Simulation summary

When CuMg2Se3 (space group P63/mcm) is calculated with r2SCAN meta-GGA, the bare conduction-electron plasma energy Ep is 3.23 eV, the lowest principal unscreened plasma frequency is 0.68 eV, the lowest plasmon energy is 1.83 eV, the width of the transparent region above the plasmon frequency is 0.00 eV, the αs (opaque sample) is 65 % and the visible transmittance T_vis at a film thickness of 10 nm is 90 %.
When KSrCrBr6 (space group P-31c) is calculated with HSE06 hybrid DFT, the computed band gap Eg is 3.25 eV.
When tetragonal Ba3SiS5 (space group I4/mcm, No. 140) is calculated with r2SCAN+rVV10, the B0 is 46 GPa.
When the Ga0.25Al0.75N/In0.0625Al0.1875Ga0.75N heterojunction, coherently strained to (0001)-oriented GaN is calculated with HSE06+SOC (remark: this method failed a lab check: barrier for holes), the band offset VBM(Al0.75Ga0.25N) − VBM(In0.0625Al0.1875Ga0.75N) is -0.352 eV.
We ran WC on cubic Cu3Cr (space group Pm-3m, No. 221) (remark: not the ground state) and found that its net spin moment is 1.02 Bohr magnetons per atom.
We ran r2SCAN meta-GGA on hexagonal Au3Mg5 (space group P63/mcm, No. 193) and found that its enthalpy of formation is -0.54 eV per atom.
When monoclinic VCsP2O7 (space group P21/c, No. 14) is calculated with r2SCAN+U, the saturation magnetization is 0.15 T.
We ran SevenNet-0 (machine-learned potential) on orthorhombic Cd2MgSeTe2 (space group Immm, No. 71) and found that its mean atomic volume is 26.6 Å³/atom.